## TbMoO4Cl (C2/m, #12), electron carriers
r²SCAN + SOC results
(S²σ/τ)_max at T = 300 K: 4.9 ×10¹⁰ W/(m K² s)
(S²σ/τ)_max at T = 600 K: 11 ×10¹⁰ W/(m K² s)
(S²σ/τ)_max at T = 900 K: 16 ×10¹⁰ W/(m K² s)

## Ca3ZnO4 (Pmn21, #31), electron carriers
r²SCAN + SOC results
(S²σ/τ)_max at T = 300 K: 2.7 ×10¹⁰ W/(m K² s)
(S²σ/τ)_max at T = 600 K: 7.6 ×10¹⁰ W/(m K² s)
(S²σ/τ)_max at T = 900 K: 14 ×10¹⁰ W/(m K² s)